DFT results

KAuBiBr in P-3m1
functional: HSE06 with spin-orbit coupling
energy gap E_g from HSE06 with spin-orbit interaction: 0.92 eV
HSE06 topological band gap: 0.92 eV